Calculated properties

Q: What does r2SCAN give for SnHgS2 (R-3m)?
A: The unit cell volume (hexagonal axes, 12 atoms) is 317.7 Å³ and the volume per atom is 26.47 Å³.

Task: estimate the PET-MAD-S 1.6 (machine-learned potential) result for HgZnSSe (R3m).
Answer: unit cell volume (hexagonal axes) 292.2 Å³ and number of formula units Z 3

Task: estimate the r2SCAN result for Ba3Al2Sn3 (Cmcm).
Answer: unit cell volume (Z = 4) 1061 Å³

Q: What does PBE give for Fe13Rh6Pd7 (R-3)?
A: The cell volume V (hexagonal axes) is 1069 Å³ and the number of formula units Z is 3.

Q: What does r2SCAN give for La2Pt6Au (R-3m)?
A: The unit cell volume (hexagonal axes) is 1048 Å³, the number of formula units Z is 6 and the volume per atom is 19.41 Å³.

Task: estimate the r2SCAN result for PtSiP4 (P2_1/c).
Answer: unit cell volume (Z = 2) 188.6 Å³

Q: What does r2SCAN give for Pd3In2 (I4/mmm)?
A: The cell volume V (10 atoms) is 169.2 Å³.

Task: estimate the r2SCAN result for HfMoTi2N4 (Pmmm).
Answer: unit cell volume (Z = 1) 82.14 Å³

Q: What does LDA give for WAl (Cmmm)?
A: The unit cell volume is 59.37 Å³ and the number of atoms in the cell is 4.

Q: What does PBE+U give for Ba2LaMn4O8 (Cmmm)?
A: The unit-cell volume (Z = 2) is 469.2 Å³ and the volume per atom is 15.64 Å³.

Q: What does vdW-DF2 give for SrCa2NSb (P4/mmm)?
A: The unit cell volume (Z = 1) is 129.8 Å³ and the volume per atom is 25.97 Å³.

Task: estimate the r2SCAN result for CuGaSeS (I212121).
Answer: unit-cell volume 322.2 Å³ and number of formula units Z 4

Q: What does r2SCAN+U give for KNi(SeO4)2 (P-1)?
A: The cell volume (Z = 1) is 171.0 Å³ and the volume per atom is 14.25 Å³.

Task: estimate the r2SCAN result for Cu6TaO8 (I422).
Answer: unit cell volume (Z = 2) 381.0 Å³ and volume per atom 12.70 Å³

Task: estimate the PET-MAD-S 1.6+D3(BJ) (machine-learned potential) result for ScTeCl (Pmmn).
Answer: conventional cell volume 171.8 Å³ and number of formula units Z 2

Q: What does r2SCAN give for TiVCP (P-6m2)?
A: The unit cell volume (8 atoms) is 93.92 Å³.

Task: estimate the AM05 result for Ba2SrV2O8 (R-3m).
Answer: volume of the conventional unit cell (hexagonal axes) 595.8 Å³ and number of formula units Z 3

Task: estimate the PET-OMAD-S (machine-learned potential) result for KCu4Se3 (P4/mmm).
Answer: volume of the conventional unit cell (Z = 1) 150.7 Å³

Task: estimate the PBEsol result for Cs2MgI3Cl (Immm).
Answer: volume of the conventional unit cell (Z = 2) 561.5 Å³

Q: What does vdW-DF3-opt2 give for Ta2Te (P4/nmm)?
A: The unit cell volume (6 atoms) is 128.8 Å³.

Q: What does HSE06+D3 give for C14H4S12 (P21)?
A: The unit cell volume is 1006 Å³ and the number of atoms in the cell is 60.

Task: estimate the HSE06 result for Nb3W2V (P4/mmm).
Answer: volume of the unit cell 97.85 Å³, number of formula units Z 1 and volume per atom 16.31 Å³

Q: What does LDA give for MgGeSn2O6 (R3)?
A: The unit cell volume (hexagonal axes, 30 atoms) is 357.1 Å³.

Task: estimate the r2SCAN+U+rVV10 result for CaCrCl4 (I4/mcm).
Answer: unit-cell volume (24 atoms) 560.4 Å³